Simulation summary

According to SevenNet-0+D3(BJ) (machine-learned potential), monoclinic ZrSnS4 (zirconium tin sulfide) in P2/m has a cell volume (6 atoms) of 131.0 Å³ and a volume per atom of 21.83 Å³.
At the SevenNet-0 (machine-learned potential) level, orthorhombic ordered Ca2Sn0.5Si0.5O4 in Cmmm shows a unit cell volume (28 atoms) of 346.2 Å³.
According to DFT-LDA, tetragonal ordered Hg0.5Zn0.5 in P4/mmm has a unit cell volume of 36.00 Å³ and a number of atoms in the cell of 2.
At the DFT (PBEsol) level, 4H-Ag in P63/mmc shows a volume of the conventional unit cell (4 atoms) of 66.51 Å³.
According to DFT (r2SCAN), PuFe2Si2 in I4/mmm (remark: not the ground state; doubtful: it relaxed to a cell whose proportions differ from the given one's by over 8%) has a unit cell volume (Z = 2) of 158.3 Å³ and a volume per atom of 15.83 Å³.
At the DFT (r2SCAN) level, tetragonal Mn(BH4)2 in I4_1/acd shows a unit cell volume (Z = 8) of 705.8 Å³ and a volume per atom of 8.020 Å³.
According to rVV10, triclinic HfTe3 (hafnium telluride) in P-1 has a volume of the conventional unit cell (8 atoms) of 242.1 Å³.
At the DFT (r2SCAN) level, cubic MnSe2 (manganese selenide) in Pa-3 (remark: doubtful) shows a cell volume (12 atoms) of 268.5 Å³ and a volume per atom of 22.37 Å³.
According to Hartree-Fock, monoclinic ordered Cd0.5Zn0.5AlInO4 in Cm (remark: doubtful: this method may have relaxed the cell to another structure than the given one) has a unit cell volume (28 atoms) of 335.7 Å³.
According to optPBE-vdW, BaZrO3 in I4/mcm has a volume of the conventional unit cell of 303.4 Å³, a number of formula units Z of 4 and a volume per atom of 15.17 Å³.
According to GAM, CoAl2 in Fm-3m has a unit cell volume of 178.0 Å³ and a number of formula units Z of 4.
At the r²SCAN+rVV10 level, tetragonal Cs2PbCdTe4 (cesium lead cadmium telluride) in I-42m shows a unit cell volume of 627.0 Å³ and a number of formula units Z of 2.